{"formula": "NiSb2F8", "sg": "C2/c", "xc": "r2SCAN+U", "volume of the unit cell [Å³]": 757.2, "number of atoms in the cell": 44, "volume per atom [Å³]": 17.21}